formula	space group	system	theory	result
BaBi2O4	C2/m	at 300 kelvin	r2SCAN+rVV10	median v_g of heat-carrying phonons along the κ_max direction 1.7 km s⁻¹; median lifetime of phonons carrying heat along the best-conducting direction 5.7 ps
Ca3BiO3Cl3	Pnma	at 300 kelvin	r2SCAN	median velocity of phonons carrying heat along the worst-conducting direction 1.1 km s⁻¹; median lifetime of heat-carrying phonons along the direction of lowest thermal conductivity 1.4 ps